DFT results

* Pb3S in P3: r²SCAN+rVV10 net magnetic moment 0.00 μB/formula unit
* trigonal Ag6ClF2 in P-3m1: r²SCAN+rVV10 net magnetic moment 0.00 μB/formula unit
* trigonal CaNpZrO6 in P-31c: r²SCAN+U net magnetic moment 1.00 μB/formula unit
* CsBiF4 in P21: rev-vdW-DF2 net magnetic moment 0.00 μB/formula unit
* orthorhombic AlHfVO6 in Pna21: r²SCAN net magnetic moment 0.00 μB/formula unit
* monoclinic AgCrP2S6 in P2/c: HSE12s (remark: not the ground state) net magnetic moment 3.0 μB/formula unit
* tetragonal Fe2CoB2 in P4/mbm: r²SCAN net magnetic moment 6.23 μB/formula unit
* monoclinic Tb2O3: r²SCAN (remark: 4f moments left out) net magnetic moment 0.00 μB/formula unit